DFT results

PET-MAD-S 1.6 (machine-learned potential) predicts that Li (space group Im-3m) has a cell volume V of 42.73 Å³ and a number of atoms in the cell of 2.
GFN1-xTB (tight binding) gives thiospinel CuTi₂S₄ (space group Fd3̄m) a volume of the unit cell (Z = 8) of 1000 Å³.
DFT-r2SCAN predicts that Ca₅Au₂ (space group C2/c) has a unit-cell volume (28 atoms) of 890.6 Å³.
DFT-PBE predicts that Zr₄C₃N (space group Pm3̄m) has a unit-cell volume (8 atoms) of 102.5 Å³.
DFT-r2SCAN predicts that Cu₁₆Fe₈IrSi₇Se₃₂ (space group C2) has a cell volume (Z = 2) of 2693 Å³.
DFT-PBEsol gives MgAgInSn (space group Cm) a unit-cell volume (Z = 2) of 188.6 Å³ and a volume per atom of 23.57 Å³.
DFT-PBEsol predicts that tungsten triselenide (space group P6/mmm) has a volume of the unit cell (Z = 3) of 381.5 Å³.
r²SCAN+rVV10 predicts that Rh3SBr7 (space group P3m1) has a volume of the unit cell of 265.1 Å³ and a number of formula units Z of 1.
vdW-DF3-opt2 predicts that ZrHfSe2Te2 (space group P2/m) has a unit cell volume of 165.2 Å³ and a number of formula units Z of 1.
PET-OMat-S (machine-learned potential) gives Sb₂MnFeO₆ (space group R3) (remark: not the ground state) a volume of the conventional unit cell (hexagonal axes) of 407.0 Å³ and a number of formula units Z of 3.
DFT-r2SCAN gives HfRh₄Si₂ (space group Pnma) a unit cell volume (28 atoms) of 395.4 Å³.
MACE-MPA-0 (machine-learned potential) gives TaRu5Si4 (space group P4/mmm) a volume of the unit cell (10 atoms) of 133.3 Å³.
MACE-MPA-0 (machine-learned potential) gives CuCoZnGa (space group F4̄3m) a cell volume V (16 atoms) of 198.9 Å³.
PET-OMat-S (machine-learned potential) predicts that Sc₄CSe₃ (space group I4/mmm) has a cell volume (Z = 2) of 304.0 Å³.
r²SCAN+D3(BJ)-ATM gives Ca3AgIn2 (space group P4/mmm) a cell volume (Z = 1) of 160.4 Å³.
r²SCANh gives ZnMo₃Te₄ (space group P1) a cell volume V of 388.0 Å³ and a number of formula units Z of 2.